Q: What does PBE+D3(BJ) give for V3NbS4Se4 [P-6m2] (remark: another spin order may be lower)?
A: The net magnetic moment per formula unit is 2.63 μB.

Q: What does DFT-PBE give for hexagonal GeNi3Ta2 [#194]?
A: The net magnetic moment per formula unit is 0.02 μB.

Q: What does DFT (r2SCAN) give for orthorhombic K2Pt3S4 [#69]?
A: The net magnetic moment per formula unit is 0.00 μB.

Task: estimate the DFT-PBEsol result for tetragonal EuFSbZn [#129] (remark: other calculations of this phase find no net moment).
Answer: net magnetic moment per formula unit 6.95 μB

Task: estimate the DFT (r2SCAN) result for tetragonal Ir2NiOs2 [#139] (remark: the magnetic order is undecided).
Answer: net magnetic moment per formula unit 0.00 μB

Q: What does DFT (r2SCAN) give for orthorhombic Ag4Al5Ba2Hg [#38]?
A: The net magnetic moment per formula unit is 0.00 μB.

Task: estimate the r²SCAN+rVV10 result for trigonal Al4Be6C11N4Si8 [#156].
Answer: net magnetic moment per formula unit 0.00 μB

Q: What does hybrid DFT (HSE06) give for rhombohedral FeIr4 [#166] (remark: another spin order may be lower)?
A: The net magnetic moment per formula unit is 3.69 μB.

Q: What does DFT (r2SCAN) give for β-FeP4 [C2/c]?
A: The net magnetic moment per formula unit is 0.00 μB.

Q: What does r²SCAN+rVV10 give for orthorhombic BiTeI (bismuth telluroiodide) [#62]?
A: The net magnetic moment per formula unit is 0.00 μB.

Q: What does DFT (r2SCAN) give for trigonal Hf5Hg4N4 [#164]?
A: The net magnetic moment per formula unit is 0.00 μB.

Task: estimate the r²SCAN+U result for tetragonal CaLi2O4Ti [#121].
Answer: net magnetic moment per formula unit 0.00 μB